compound  symmetry  system  theory  result
Pd$_{4}$Pt$_{4}$Al  I4/mmm, No. 139  -  DFT-r2SCAN  energy above the ground-state hull 23 meV atom⁻¹; cohesive energy of the solid 5.07 eV per atom; total DOS at the Fermi energy 1.10 per eV per atom; unrenormalized Sommerfeld coefficient γ$_{0}$ 23.31 mJ/(mol K²); density 15.29 g cm⁻³; heat of formation with spin-orbit effects included -0.316 eV per atom
MgCdAs4  F222  -  DFT-r2SCAN  mean linear expansion coefficient α at 300 K 7.887 ×10⁻⁶ K⁻¹; average Grüneisen parameter at 300 K 0.649; Cp (300 K) 141.66 J/(mol K); S_298.15 214.68 J/(mol K)
V$_{3}$PtB$_{4}$  Pmmm, No. 47  -  PBEsol+DMFT  Sommerfeld coefficient 20.728 mJ/(mol K²)
Ba$_{2}$ZrSnO$_{6}$  Fm$\bar{3}$m, No. 225  -  DFT-r2SCAN  mean linear expansion coefficient α at 300 K 6.782 ×10⁻⁶ K⁻¹; average Grüneisen parameter at 300 K 1.407; Cp (300 K) 206.9 J/(mol K); S_298.15 238.4 J/(mol K)
WCo$_{2}$Ni  I$\bar{4}$m2, No. 119  (100) facet, film thickness 5.3 Å  PBEsol+DMFT  Sommerfeld coefficient 55.52 mJ/(mol K²)
Ca$_{4}$SnS$_{5}$  C2/m, No. 12  -  r2SCAN, harmonic  ω$_{upper}$/ω$_{lower}$ of the lowest phonon gap (r2SCAN, 1 if none) 1; vibrational zero-point energy at the r²SCAN level 33.6 meV atom⁻¹; S$_{vib}$(298 K, r2SCAN) 312 J/(mol K)
PdAuIn$_{2}$  P$\bar{3}$m1, No. 164  +1.5% isotropic strain within the (0001) plane  PBEsol+DMFT  Sommerfeld coefficient 4.016 mJ/(mol K²)
TaV$_{2}$N$_{3}$  R32, No. 155  -  PET-OMAD-S (machine-learned potential)  lowest zone-center optical phonon frequency (negative if imaginary) 283.5 cm⁻¹; mean linear expansion coefficient α at 300 K 5.396 ×10⁻⁶ K⁻¹; basal-plane linear expansion coefficient α$_{⊥}$ at 300 K 5.039 ×10⁻⁶ K⁻¹; linear thermal expansion coefficient parallel to the c axis at 300 K 6.109 ×10⁻⁶ K⁻¹; average Grüneisen parameter at 300 K 1.560; Cp (300 K) 107.10 J/(mol K)